## SiAs₂Te₄ (R3̄m)
HSE06 with spin–orbit coupling results
300 K conductivity-to-relaxation-time ratio (undoped): 2.0 ×10¹⁸ per Ω m s
600 K conductivity-to-relaxation-time ratio (undoped): 8.5 ×10¹⁸ per Ω m s

## yttrium silver tin selenide (YAgSn₂Se₄) (P2/m)
HSE06 with spin–orbit coupling results
600 K conductivity-to-relaxation-time ratio (undoped): 0.0013 ×10¹⁸ per Ω m s
900 K conductivity-to-relaxation-time ratio (undoped): 0.053 ×10¹⁸ per Ω m s

## Ga₂GeSe (I4̄2d)
HSE06 with spin–orbit coupling results
900 K conductivity-to-relaxation-time ratio (undoped): 0.0051 ×10¹⁸ per Ω m s

## Sb₄S₃ (R3̄m)
HSE06 with spin–orbit coupling results
intrinsic σ/τ along the a axis at 300 K: 42 ×10¹⁸ per Ω m s
intrinsic σ/τ along the a axis at 600 K: 40 ×10¹⁸ per Ω m s
intrinsic σ/τ along the a axis at 900 K: 38 ×10¹⁸ per Ω m s